First-principles data

Within PET-MAD-S 1.6 (machine-learned potential), LuNaS₂ (#166) (-1.5% isotropic strain within the (0001) plane) is found to have an elastic strain energy of 4.030 meV per atom and an average in-plane normal stress (+ tensile, − compressive) of -2.036 GPa. Within r2SCAN+rVV10, KLiPuBr5 (C2/c) is found to have a magnetic moment of 0.62 μB per atom. tetragonal Si₃Ge (110) [diamond structure (100)] on tetragonal BaO₂ (001) was studied in r2SCAN+rVV10, where its work of interfacial separation equals 1.89 J m⁻², its minimum atom–atom distance between film and substrate equals 1.55 Å and its interface dipole equals 0.37 eV. Experimentally, AlWO4 (C2/m) has a density of 7.69 g/cm³ (single crystal). Within hybrid DFT (HSE06), AlWO4 (C2/m) is found to have a theoretical smallest direct gap of 2.39 eV, a volumetric mass density of 7.73 g/cc and a decomposition energy ΔEd (compound minus competing phases) of -12 meV per atom. SnCrLiS₄ (#74) was studied in DFT (r2SCAN), where its mean Bader effective charge QB of Li equals 0.88 e, its mean Bader effective charge QB of Cr equals 1.44 e, its mean Bader effective charge QB of Sn equals 1.71 e and its mean Bader effective charge QB of S equals -1.01 e. Within r2SCAN shifted to the HSE06 gap, NaPr2IrO6 (P21/c) (remark: 4f levels left out) is found to have a theoretical absorption onset relative to the band gap of 0.05 eV, a direct-transition absorption onset at α = 10 × 10⁴ cm⁻¹ of 1.70 eV, an α_direct at λ = 589 nm of 8.5 per μm and a theoretical maximum power conversion efficiency of a 0.5 μm thick solar cell from direct absorption of 26.7 %. Within r2SCAN with HSE06 band edges, a sulfur-site vacancy in Mg₂SeS (#156) is found to have a (+2/0) charge transition level above the VBM of 2.15 eV and a (+2/0) charge transition level below the CBM of 1.71 eV. C8H8Cu3Na2O16 (P-1) was studied in r2SCAN+U+rVV10, where its per-atom electron population of the occupied O(2p) states equals 4.8 and its O 2p-band center vs. VBM (occupied states) equals -3.89 eV. Within DFT (r2SCAN), Ga₄ZnAs₄S (#160) is found to have a total (electronic + ionic) dielectric constant of 12.6. Within rVV10, HfSSe (#156) (under 6 GPa pressure) (remark: without LO-TO splitting) is found to have a top zone-centre optical mode of 335 cm^-1. Na₃YC₃O₉ (#40) (temperature: 300 K) was studied in DFT (r2SCAN), where its CV equals 2.32 MJ/(m³ K). A pair of Ge_Sb and Sb_Ge antisite defects in GeSb₄S₇ (#11) (charge: 0) was studied in r2SCAN+rVV10, where its close anti-site pair energy equals -0.07 eV. Bi₄Se₄TeS (#12) was studied in r2SCAN+rVV10, where its ΔHf equals -0.38 eV per atom. SnNiSc₂ (#11) was studied in DFT (r2SCAN), where its C44 equals 60.3 GPa, its C55 equals 36.4 GPa, its C66 equals 72.8 GPa, its C15 equals 15.9 GPa, its C25 equals 3.4 GPa and its C35 equals -20.7 GPa. A zinc-for-aluminum substitution in AlAgSiS₄ (#82) (1 out of 5) was studied in DFT (r2SCAN), where its total spin moment per cell equals 0.998 μB and its maximum local spin moment equals 0.056 μB. Ba5MgS6 (C2/m) was studied in DFT (r2SCAN), where its wavenumber of the lowest-lying optical phonon at the Brillouin zone centre (negative if imaginary) equals -64.86 cm^-1, its average ε∞ equals 4.583 and its mean long-wavelength refractive index equals 2.141. A bismuth-for-niobium substitution (site 2 of 2) in NbSe₂ (#194) (1 out of 12) was studied in optB86b-vdW, where its N(E) within ~0.4 eV of EF equals 0.584 states/eV per atom. Within r2SCAN+rVV10, Cmcm LaRh(010) on P63/mmc NiAs(10-10) is found to have a work of interfacial separation of 2.23 J m⁻², a minimum atom–atom distance between film and substrate of 2.40 Å and a contact potential Vc of -2.28 eV. Zn₂KCsCl₆ (#15) was studied in r2SCAN+rVV10, where its m* of holes at 26° from the c-axis equals 3.0 m₀, its hole effective mass at 9° from [101] equals 7.3 m₀ and its hole effective mass along b equals 7.7 m₀. VHf₂N₄ (#62) was studied in DFT (r2SCAN), where its highest magnetic moment on any atom equals 0.65 μB, its saturation magnetization equals 0.00 T and its energy by which FM order is favored over the best competing order equals -43 meV per magnetic atom. Al₂CuZr₈ (#123) was studied in DFT (r2SCAN), where its spectral width of the hyperbolic regime equals 0.00 eV and its average interband contribution to Im(ε) in the 800–2500 nm range equals 51. Within DFT (r2SCAN), Hf₄Ca₃SrO₁₂ (#6) is found to have an average volume per atom of 12.9 Å3/atom. The aluminum self-interstitial in chalcopyrite AlCuS₂ was studied in r2SCAN with HSE06 band edges, where its (0/-1) charge transition level above the VBM equals 3.09 eV and its (0/-1) charge transition level below the CBM equals 0.06 eV. BiAg₃O₃ (#80) was studied in r2SCAN shifted to the HSE06 gap, where its long-wavelength index of refraction equals 2.57, its high-frequency dielectric constant ε∞ equals 6.58, its n at 589 nm equals 2.78, its birefringence in the long-wavelength limit equals 0.001, its birefringence at 589 nm equals 0.003 and its direct-transition absorption onset at α = 1 × 10⁴ cm⁻¹ equals 2.70 eV.